Simulation summary

formula & symmetry & system & theory & remark & result \\
\hline
orthorhombic erbium manganite & - & at 600 K & r2SCAN+U & - & lattice thermal conductivity 2.8 W/(m K); lattice thermal conductivity κ_l in the absence of isotopic disorder 2.8 W/(m K); κ_lat (grain size 100 nm) 2.4 W/(m K); lattice thermal diffusivity α_L 0.79 mm²/s; constant-volume heat capacity 3.49 MJ/(m³ K); heat-capacity-weighted anharmonic linewidth (% of frequency) 4.5 \\
CuRhGeS4 & Imma & at 600 K & r2SCAN & - & lattice thermal conductivity 5.4 W/(m K); lattice thermal conductivity κ_l in the absence of isotopic disorder 5.4 W/(m K); κ_lat (grain size 100 nm) 3.2 W/(m K); lattice thermal diffusivity α_L 2.3 mm²/s; constant-volume heat capacity 2.32 MJ/(m³ K); heat-capacity-weighted anharmonic linewidth (% of frequency) 2.2 \\
Ca3Cu2O4Cl2 & I4/mmm, No. 139 & at 300 K & r2SCAN & - & κ_L,a 4.9 W/(m K); b-axis lattice thermal conductivity 4.9 W/(m K); lattice thermal conductivity along the c axis 1.2 W/(m K) \\
CrAsTe & Pca21, No. 29 & at 300 K & r2SCAN & - & lattice thermal conductivity 14 W/(m K); lattice thermal conductivity κ_l in the absence of isotopic disorder 14 W/(m K); κ_lat (grain size 100 nm) 6.4 W/(m K); lattice thermal diffusivity α_L 7.8 mm²/s; constant-volume heat capacity 1.79 MJ/(m³ K); heat-capacity-weighted anharmonic linewidth (% of frequency) 0.48 \\
GeRuS & Pmn21, No. 31 & at 300 K & r2SCAN & - & lattice thermal conductivity 20 W/(m K); lattice thermal conductivity κ_l in the absence of isotopic disorder 22 W/(m K); κ_lat (grain size 100 nm) 11 W/(m K); lattice thermal diffusivity α_L 8.6 mm²/s; constant-volume heat capacity 2.29 MJ/(m³ K); heat-capacity-weighted anharmonic linewidth (% of frequency) 0.46 \\
Ca5Ta4O15 & P-3c1, No. 165 & at 600 K & r2SCAN & - & lattice thermal conductivity 2.1 W/(m K); lattice thermal conductivity κ_l in the absence of isotopic disorder 2.1 W/(m K); κ_lat (grain size 100 nm) 2.0 W/(m K); lattice thermal diffusivity α_L 0.68 mm²/s; constant-volume heat capacity 3.10 MJ/(m³ K); heat-capacity-weighted anharmonic linewidth (% of frequency) 6.5 \\
BiCrSbO6 & P42nm, No. 102 & at 600 K & r2SCAN+U & - & lattice thermal conductivity 4.1 W/(m K); lattice thermal conductivity κ_l in the absence of isotopic disorder 4.1 W/(m K); κ_lat (grain size 100 nm) 3.1 W/(m K); lattice thermal diffusivity α_L 1.3 mm²/s; constant-volume heat capacity 3.16 MJ/(m³ K); heat-capacity-weighted anharmonic linewidth (% of frequency) 3.3 \\
Pr(SO4)Cl & P21/c & at 300 K & r2SCAN & - & lattice thermal conductivity 1.1 W/(m K); lattice thermal conductivity κ_l in the absence of isotopic disorder 1.1 W/(m K); κ_lat (grain size 100 nm) 0.96 W/(m K); lattice thermal diffusivity α_L 0.55 mm²/s; constant-volume heat capacity 1.92 MJ/(m³ K) \\
potassium yttrium polyphosphate (KYP4O12) & C2/c, No. 15 & at 600 K & r2SCAN & - & lattice thermal conductivity 1.1 W/(m K); lattice thermal conductivity κ_l in the absence of isotopic disorder 1.1 W/(m K); κ_lat (grain size 100 nm) 1.0 W/(m K); lattice thermal diffusivity α_L 0.39 mm²/s; constant-volume heat capacity 2.70 MJ/(m³ K); heat-capacity-weighted anharmonic linewidth (% of frequency) 7.9 \\
Ir5Sn7 & I4mm & at 600 K & r2SCAN & metallic, and in good metals electrons carry most of the heat; by r2SCAN, their part is 12 W/(m K) at 300 K; the lattice part leaves out scattering by electrons, so may be too high & κ_L,a 1.4 W/(m K); b-axis lattice thermal conductivity 1.4 W/(m K); lattice thermal conductivity along the c axis 1.3 W/(m K) \\
Si2BAs & I-42d, No. 122 & at 600 K & r2SCAN & - & lattice thermal conductivity 37 W/(m K); lattice thermal conductivity κ_l in the absence of isotopic disorder 37 W/(m K); κ_lat (grain size 100 nm) 15 W/(m K); lattice thermal diffusivity α_L 16 mm²/s; constant-volume heat capacity 2.34 MJ/(m³ K); heat-capacity-weighted anharmonic linewidth (% of frequency) 0.51 \\
ZnCr5Se8 & F-43m, No. 216 & at 600 K & r2SCAN & metallic, and in good metals electrons carry most of the heat; the lattice part leaves out scattering by electrons, so may be too high & lattice thermal conductivity 2.6 W/(m K); lattice thermal conductivity κ_l in the absence of isotopic disorder 2.6 W/(m K); κ_lat (grain size 100 nm) 1.8 W/(m K); lattice thermal diffusivity α_L 1.4 mm²/s; constant-volume heat capacity 1.93 MJ/(m³ K); heat-capacity-weighted anharmonic linewidth (% of frequency) 2.7 \\
Sr2CuF6 & Cmce, No. 64 & at 300 K & r2SCAN & - & κ_L,a 2.4 W/(m K); b-axis lattice thermal conductivity 2.6 W/(m K); lattice thermal conductivity along the c axis 2.5 W/(m K) \\
jimboite (manganese orthoborate) & - & at 600 K & r2SCAN+U & - & κ_L,a 2.5 W/(m K); b-axis lattice thermal conductivity 2.5 W/(m K); lattice thermal conductivity along the c axis 2.2 W/(m K) \\
Ca6TeSe5 & C2/m, No. 12 & at 600 K & r2SCAN+rVV10 & - & lattice thermal conductivity 3.8 W/(m K); lattice thermal conductivity κ_l in the absence of isotopic disorder 3.9 W/(m K); κ_lat (grain size 100 nm) 2.6 W/(m K); lattice thermal diffusivity α_L 2.5 mm²/s; constant-volume heat capacity 1.53 MJ/(m³ K); heat-capacity-weighted anharmonic linewidth (% of frequency) 2.6 \\
marokite (CaMn2O4) & - & at 300 K & r2SCAN+U & - & κ_L,a 5.1 W/(m K); b-axis lattice thermal conductivity 5.3 W/(m K); lattice thermal conductivity along the c axis 7.6 W/(m K) \\
ReTeS & F-43m & at 300 K & r2SCAN & - & lattice thermal conductivity 13 W/(m K); lattice thermal conductivity κ_l in the absence of isotopic disorder 13 W/(m K); κ_lat (grain size 100 nm) 5.6 W/(m K); lattice thermal diffusivity α_L 7.4 mm²/s; constant-volume heat capacity 1.72 MJ/(m³ K); heat-capacity-weighted anharmonic linewidth (% of frequency) 0.28 \\
Sr2ZnBiP & P21/m, No. 11 & at 300 K & r2SCAN+rVV10 & - & lattice thermal conductivity 1.8 W/(m K); lattice thermal conductivity κ_l in the absence of isotopic disorder 1.8 W/(m K); κ_lat (grain size 100 nm) 1.3 W/(m K); lattice thermal diffusivity α_L 1.4 mm²/s; constant-volume heat capacity 1.30 MJ/(m³ K); heat-capacity-weighted anharmonic linewidth (% of frequency) 1.6 \\
InAl4Sb5 & Imm2 & at 600 K & r2SCAN+rVV10 & - & lattice thermal conductivity 8.4 W/(m K); lattice thermal conductivity κ_l in the absence of isotopic disorder 8.5 W/(m K); κ_lat (grain size 100 nm) 3.7 W/(m K); lattice thermal diffusivity α_L 6.3 mm²/s; constant-volume heat capacity 1.34 MJ/(m³ K); heat-capacity-weighted anharmonic linewidth (% of frequency) 1.1 \\
monoclinic lanthanum vanadate & - & at 600 K & r2SCAN & - & lattice thermal conductivity 1.5 W/(m K); lattice thermal conductivity κ_l in the absence of isotopic disorder 1.5 W/(m K); κ_lat (grain size 100 nm) 1.4 W/(m K); lattice thermal diffusivity α_L 0.54 mm²/s; constant-volume heat capacity 2.72 MJ/(m³ K); heat-capacity-weighted anharmonic linewidth (% of frequency) 6.2 \\
MnFeSbO6 & P42nm, No. 102 & at 300 K & r2SCAN+U & - & κ_L,a 23 W/(m K); b-axis lattice thermal conductivity 23 W/(m K); lattice thermal conductivity along the c axis 28 W/(m K) \\
NaCrF4 & P21/c & at 300 K & r2SCAN+U & - & lattice thermal conductivity 2.1 W/(m K); lattice thermal conductivity κ_l in the absence of isotopic disorder 2.1 W/(m K); κ_lat (grain size 100 nm) 1.9 W/(m K); lattice thermal diffusivity α_L 0.75 mm²/s; constant-volume heat capacity 2.76 MJ/(m³ K); heat-capacity-weighted anharmonic linewidth (% of frequency) 4.2 \\
tungsten(VI) oxide (WO3) & P212121, No. 19 & at 600 K & r2SCAN & - & lattice thermal conductivity 4.2 W/(m K); lattice thermal conductivity κ_l in the absence of isotopic disorder 4.2 W/(m K); κ_lat (grain size 100 nm) 3.8 W/(m K); lattice thermal diffusivity α_L 1.5 mm²/s; constant-volume heat capacity 2.81 MJ/(m³ K); heat-capacity-weighted anharmonic linewidth (% of frequency) 3.9 \\
sodalite-type Li4Be3(PO4)3Br & - & at 300 K & r2SCAN & - & lattice thermal conductivity 10 W/(m K); lattice thermal conductivity κ_l in the absence of isotopic disorder 10 W/(m K); κ_lat (grain size 100 nm) 5.3 W/(m K); lattice thermal diffusivity α_L 4.6 mm²/s; constant-volume heat capacity 2.22 MJ/(m³ K); heat-capacity-weighted anharmonic linewidth (% of frequency) 1.0 \\